Hg2Mg5CdTe8 (Pm)
functional: r²SCAN
conventional cell volume: 549.6 Å³
number of formula units Z: 1

PbZnS2 (R3m)
functional: PBE
conventional cell volume (hexagonal axes): 640.4 Å³
number of formula units Z: 6

Y5Pt3 (P63/mcm)
functional: r²SCAN
conventional cell volume (Z = 2): 382.6 Å³
volume per atom: 23.91 Å³

Pb4MgS3Se2 (I4mm)
functional: LDA
conventional cell volume (Z = 2): 487.4 Å³
volume per atom: 24.37 Å³

Mg2Sc2Cu3Zn (P-4m2)
functional: SG4
conventional cell volume: 129.1 Å³
number of atoms in the cell: 8

delta-hafnium nitride
functional: r²SCAN
conventional cell volume: 91.82 Å³
number of formula units Z: 4
volume per atom: 11.48 Å³

KSnH (P21/m)
functional: HISS+SOC
conventional cell volume (6 atoms): 167.1 Å³
volume per atom: 27.84 Å³

CaCd5Se6 (C2/m)
functional: PET-OMat-S (machine-learned potential)
conventional cell volume: 582.2 Å³
number of formula units Z: 2

CrTaAs2Cl2 (P-6m2)
functional: rev-vdW-DF2
conventional cell volume: 225.9 Å³
number of atoms in the cell: 12

CuAl2-type In2Cu (I4/mcm)
functional: r²SCAN
conventional cell volume (12 atoms): 234.4 Å³

Hf3Zr3FeSn2 (P-62m)
functional: PBEsol
conventional cell volume: 183.6 Å³
number of formula units Z: 1

WAl2 (P6422)
functional: EAM (force field)
conventional cell volume (9 atoms): 147.3 Å³
volume per atom: 16.36 Å³

Y3GaAlSi4 (P3m1)
functional: PBEsol
conventional cell volume: 171.7 Å³
number of formula units Z: 1

C6H10N2O4 (Ibam)
functional: HSE06+D3
conventional cell volume: 701.7 Å³
number of atoms in the cell: 88

In3Ga2As2Sb3 (R3m)
functional: PBEsol
conventional cell volume (hexagonal axes): 888.0 Å³
number of formula units Z: 3
volume per atom: 29.60 Å³

TiZnGa (P-6m2)
functional: SevenNet-l3i5 (machine-learned potential)
conventional cell volume: 46.92 Å³
number of formula units Z: 1

Hf3TiO8 (P-4m2)
functional: MACE-MPA-0 (machine-learned potential)
conventional cell volume: 132.0 Å³
number of atoms in the cell: 12
volume per atom: 11.00 Å³

Lu2Al (P63/mmc)
functional: r2SCAN+rVV10
conventional cell volume (Z = 2): 142.3 Å³

Ag3In3TeSe5 (Cm)
functional: LDA
conventional cell volume: 527.5 Å³
number of formula units Z: 2

Zr2WCo3 (R-3m)
functional: r²SCAN
conventional cell volume (hexagonal axes, 18 atoms): 271.3 Å³
volume per atom: 15.07 Å³

3R-silver nickelate
functional: PBEsol
remark: doubtful: it relaxed to a cell whose proportions differ from the given one's by over 8%
conventional cell volume (hexagonal axes, Z = 3): 133.2 Å³
volume per atom: 11.10 Å³

Sc2ReOs3 (P63/mmc)
functional: r²SCAN
conventional cell volume: 200.0 Å³
number of formula units Z: 2

MgZn2BeTe4 (I-42m)
functional: r2SCAN+rVV10
conventional cell volume: 444.3 Å³
number of formula units Z: 2
volume per atom: 27.77 Å³

BaSrLaBiO6 (Cm)
functional: r²SCAN
conventional cell volume (20 atoms): 331.5 Å³
volume per atom: 16.58 Å³